First-principles data

PBEsol+D3(BJ) gives BaBiPO6 (P312) a conduction-band effective mass of 0.47 m₀. r²SCAN gives Y$_{3}$Pt$_{2}$Au (P4/mmm, tetragonal) a modulus of elasticity in shear of 37.4 GPa, a Young's modulus of elasticity of 101 GPa, a Poisson's ratio of 0.35, a volumetric mass density of 10.9 g/cm³, a bulk modulus of 111 GPa and an A^U of 0.02. GGA-PBEsol predicts that FrScO2 (I-42d) has a conduction-band effective mass of 0.31 m₀. r²SCAN+U gives MgCo$_{2}$V$_{2}$O$_{8}$ (Pm, monoclinic) a main component V$_{zz}$ of the EFG tensor at Mg of -2.52 ×10²¹ V/m², a magnesium electric field gradient (EFG) asymmetry parameter of 0.71, an absolute value of the nuclear quadrupole coupling constant of magnesium of 12.1 MHz, a highest nuclear quadrupole resonance frequency of magnesium of 3.36 MHz, a main component V$_{zz}$ of the EFG tensor at Co of 9.18 ×10²¹ V/m² and a cobalt electric field gradient (EFG) asymmetry parameter of 0.25. r²SCAN+rVV10 predicts that Tl2AgLuCl6 (P-1) has a nearest-neighbour Lu–Cl distance of 2.56 angstrom, a nearest-neighbour Ag–Cl distance of 2.66 angstrom and a nearest-neighbour Tl–Cl distance of 3.20 angstrom. DFT-LDA predicts that a (100)-oriented surface of YMn2B2 (I4/mmm) (6.9 Å slab) (remark: doubtful: it includes the strain energy of another functional's geometry) has a surface formation energy of 3.06 J m⁻². r²SCAN + spin-orbit coupling predicts that electrons as charge carriers in La$_{4}$N$_{2}$S$_{3}$ (Pnnm, orthorhombic) has a thermoelectric power (TEP) at 600 K with doping of 1e+18 per cubic centimetre of -606 uV/K, a thermoelectric power (TEP) at 600 K with doping of 1e+19 per cubic centimetre of -408 uV/K, a thermoelectric power (TEP) at 600 K with doping of 1e+20 per cubic centimetre of -218 uV/K and a thermoelectric power (TEP) at 600 K with doping of 1e+21 per cubic centimetre of -62 uV/K. r²SCAN+U gives Fr$_{2}$LiMoF$_{6}$ (Fm-3m, cubic) an atomic volume of 17.2 Å³ per atom.